CuLiK3SiAs3 [P2_1/m, #11] | an independent-particle absorption spectrum (r2SCAN, shifted to HSE06's gap) | computed energy of the absorption threshold above the fundamental gap: 0.71 eV | optical birefringence at 589 nm: 1.320 | n(589 nm): 3.24